Computed values

r2SCAN+rVV10 with independent particles and HSE06's gap run on IrAgK2Cl6 [#164] finished: Abbe number = 30.5, spread of the onset of absorption between polarisations = 0.00 eV, electronic permittivity by independent particles = 3.26, limiting solar efficiency of a film 500 nm thick = 0.6 %, absorption coefficient at 589 nm = 0.00 per μm